1T-NbTe2 (P-3m1, no. 164), uniaxial strain ε = -1% along [1-100] by r²SCAN+D3(BJ) → lowest optical phonon at the zone centre (negative if imaginary) 112.3 cm⁻¹